crystal & symmetry & case & method & remark & adsorption energy of NH3 on a metal or metalloid ion [eV] \\
\hline
Sr2ErBiO6 & P21/c, #14 & (001) facet & r2SCAN & with the NH3 split & -1.05 \\